Formula & Space group & Functional & C11 [GPa] & C12 [GPa] & C13 [GPa] & C22 [GPa] & C23 [GPa] & C33 [GPa] \\
\hline
Hf$_{3}$Se$_{4}$ & C2/m & DFT (r2SCAN) & 156 & 76.2 & 48.8 & 148 & 40.3 & 144 \\